First-principles data

## LaBiIn2S6 (Pmn21, no. 31)
r2SCAN+rVV10 results
magnetic moment: 0.00 μB/formula unit

## KSbF6 (P42/mcm)
r2SCAN results
magnetic moment: 0.00 μB/formula unit

## Ca2ThTe4 (Cmmm, no. 65)
r2SCAN results
magnetic moment: 0.00 μB/formula unit

## LiCdBi (P63mc, no. 186)
r2SCAN+D4 results
magnetic moment: 0.00 μB/formula unit

## Mg2FeO4 (C2/m, no. 12)
r2SCAN+U results
magnetic moment: 0.00 μB/formula unit

## CdIn2Te4 (I-42m)
r2SCAN+rVV10 results
magnetic moment: 0.00 μB/formula unit

## Ca2Mg3Ag9 (C222)
r2SCAN results
magnetic moment: 0.00 μB/formula unit

## LiBa2ScSi2 (P-4m2)
r2SCAN results
magnetic moment: 0.00 μB/formula unit

## ZrVSi (P4/nmm, no. 129)
PBEsol results
magnetic moment: 0.00 μB/formula unit

## Ni3TiS4 (P-43m)
r2SCAN results
magnetic moment: 0.00 μB/formula unit

## LaPt2B (P6222, no. 180)
r2SCAN results
magnetic moment: 0.00 μB/formula unit

## ZrCo7Si8 (Pmmm, no. 47)
LDA results
remark: another spin order may be lower
magnetic moment: 0.63 μB/formula unit

## LuNiGa (Pnma, no. 62)
r2SCAN results
magnetic moment: 0.00 μB/formula unit

## SrEuH2I2 (P4mm)
r2SCAN+rVV10 results
magnetic moment: 7.00 μB/formula unit

## Fe7Pt6 (R-3m)
r2SCAN results
magnetic moment: 22.20 μB/formula unit

## Au3Zn (I4/mmm, no. 139)
r2SCAN results
magnetic moment: 0.00 μB/formula unit

## WPd3 (I4/mmm, no. 139)
r2SCAN results
magnetic moment: 0.00 μB/formula unit

## Tb18YOs35Si36 (C2)
r2SCAN results
remark: 4f moments left out
magnetic moment: 0.00 μB/formula unit

## Ta8AsS (P4mm)
r2SCAN results
magnetic moment: 0.00 μB/formula unit

## TlMoO3 (P4mm)
r2SCAN results
magnetic moment: 0.00 μB/formula unit

## tetragonal germanium phosphide
r2SCAN results
magnetic moment: 0.00 μB/formula unit

## AlVO2(OH)2 (C2/m, no. 12)
r2SCAN+rVV10 results
magnetic moment: 0.00 μB/formula unit

## MnPtRhPd6 (Cm, no. 8)
PBEsol results
remark: not the ground state
magnetic moment: 4.09 μB/formula unit

## calcium iridate (CaIrO3) (Cmcm, no. 63)
RPBE results
remark: in its own antiferromagnetic order
magnetic moment: 0.00 μB/formula unit

## LiMgCdAlTe4 (I-4)
HSE06+D3 results
magnetic moment: 0.00 μB/formula unit

## Ni9Sn2Bi2 (I4mm, no. 107)
r2SCAN results
remark: the magnetic order is undecided
magnetic moment: 0.09 μB/formula unit

## nickel orthotellurate (Ni3TeO6) (R3, no. 146)
r2SCAN+U results
magnetic moment: 0.00 μB/formula unit

## Sr3GeO (Pnma, no. 62)
r2SCAN results
magnetic moment: 0.00 μB/formula unit

## Pb2CaFeO4 (Pmmm, no. 47)
PBEsol results
remark: another spin order may be lower
magnetic moment: 3.29 μB/formula unit

## Ga2GeO5 (Cmcm)
r2SCAN results
magnetic moment: 0.00 μB/formula unit

## Ba2SnSb4 (P-4m2, no. 115)
PBE results
magnetic moment: 0.00 μB/formula unit

## TiNb3Al8 (I4/mmm)
r2SCAN results
magnetic moment: 0.00 μB/formula unit